Al3P2As [#156] was studied in DFT (PBEsol), where its unit cell volume equals 127.5 Å³ and its number of formula units Z equals 1.
Within WC, LiYS2 [I41/amd] is found to have a unit cell volume (Z = 4) of 318.8 Å³ and a volume per atom of 19.92 Å³.
Within r2SCAN+rVV10, Bi25RhMg24Li2Na26 [#75] is found to have a unit cell volume (Z = 1) of 2181 Å³ and a volume per atom of 27.96 Å³.
Within SevenNet-0 (machine-learned potential), Co3Pt5 [Pmm2] is found to have a unit cell volume of 114.5 Å³ and a number of atoms in the cell of 8.
FeCo4O5 [P-1] was studied in PBE+U, where its unit cell volume (10 atoms) equals 99.60 Å³.
KAs2BrCl6 [#36] was studied in r2SCAN+rVV10, where its unit cell volume equals 1152 Å³ and its number of formula units Z equals 4.
Within r2SCAN meta-GGA, AgC2N3 [#62] is found to have a unit cell volume (24 atoms) of 352.8 Å³ and a volume per atom of 14.70 Å³.
SnZrMg14 [#38] was studied in DFT (PBE), where its unit cell volume (Z = 2) equals 725.0 Å³.
Ca5As4P4 [#12] was studied in HSE06 hybrid DFT, where its unit cell volume (26 atoms) equals 623.3 Å³.
Within DFT (PBEsol), Zr3MgN4 [#221] is found to have a unit cell volume of 91.80 Å³ and a number of formula units Z of 1.
BaIr3As2 [P6/mmm] was studied in r2SCAN meta-GGA, where its unit cell volume equals 111.5 Å³, its number of formula units Z equals 1 and its volume per atom equals 18.59 Å³.
Fe3Mn3Te2O16 [#1] was studied in r2SCAN+U, where its unit cell volume equals 276.5 Å³, its number of formula units Z equals 1 and its volume per atom equals 11.52 Å³.
Cd2SbTaAs4 [#25] was studied in MACE-MPA-0 (machine-learned potential), where its unit cell volume (8 atoms) equals 229.8 Å³ and its volume per atom equals 28.72 Å³.
Within vdW-DF-C09, C4H12CuN2O6 [#15] is found to have a unit cell volume of 764.8 Å³ and a number of atoms in the cell of 100.
Te [#221] was studied in r2SCAN meta-GGA, where its unit cell volume equals 32.40 Å³ and its number of atoms in the cell equals 1.
Within DFT (PBEsol), Cu2BaGe [#12] is found to have a unit cell volume (8 atoms) of 171.0 Å³.